Task: estimate the GGA-PBEsol result for ordered Li2TlI0.5Cl2.5 (space group I-42m).
Answer: incompressibility 23 GPa

Task: estimate the HSE result for PdAg4Sn (space group C2/m).
Answer: wavenumber of the lowest-lying optical phonon at the Brillouin zone centre (negative if imaginary) 68.69 cm-1

Q: What does the study of a defect in HSE06 (with r2SCAN+rVV10's lattice and size correction) give for a S self-interstitial (S_i) in NbS3-I (space group P-1)?
A: The HSE06 acceptor ionisation energy of the defect, measured from the top of the valence band is 0.74 eV and the HSE06 ionization energy of the deepest defect level, measured from the nearer band edge is 0.39 eV.

Q: What does r²SCAN give for Ti3Mg2 (space group R-3m) (-2.4% biaxial strain in the (0001) plane, other dimensions held)?
A: The wavenumber of the lowest-lying optical phonon at the Brillouin zone centre (negative if imaginary) is 179.3 cm-1.

Task: estimate the r²SCAN result for Y3Ni4In2 (space group C2/m).
Answer: elastic constant C44 52.1 GPa, elastic constant C55 33.9 GPa, elastic constant C66 36.0 GPa, elastic constant C15 -1.3 GPa, elastic constant C25 5.7 GPa and elastic constant C35 8.9 GPa

Q: What does r2SCAN+rVV10 give for C30H34O2 (space group P-1)?
A: The number of 2p electrons per carbon atom in filled states is 2.9, the occupied C 2p band center relative to the valence band maximum is -4.47 eV, the number of 1s electrons per hydrogen atom in filled states is 0.7, the occupied H 1s band center relative to the valence band maximum is -4.81 eV, the number of 2p electrons per oxygen atom in filled states is 4.6 and the occupied O 2p band center relative to the valence band maximum is -3.16 eV.

Q: What does r²SCAN give for ScPd8Sb2 (space group C2/m)?
A: The minimum Pd–Sb interatomic distance is 2.62 Å and the minimum Sc–Pd interatomic distance is 2.77 Å.

Q: What does PBEsol+DMFT give for Ta2Co (space group I4/mcm) (-3% uniaxial strain along [110])?
A: The largest paramagnetic-state d-shell local moment at long times is 0.061 Bohr magnetons, the largest instantaneous d-shell moment m_inst is 1.433 Bohr magnetons and the QP mass enhancement is 1.075.

Q: What does r2SCAN+D4 give for Y2GeBr2 (space group R-3m)?
A: The computed direct band gap is 0.82 eV.

Task: estimate the r²SCAN result for ZrNbB2 (space group Amm2).
Answer: computed Eg 0.00 eV

Q: What does GGA-PBEsol give for a Ca substitutional on Y (Ca_Y) (18-fold site) in YPd3AuB (space group P6/mmm) (1 in 6)?
A: The N(E) within ~0.4 eV of EF is 0.357 states/eV per atom.

Task: estimate the r²SCAN result for CuGa2 (space group Fm-3m).
Answer: incompressibility 92 GPa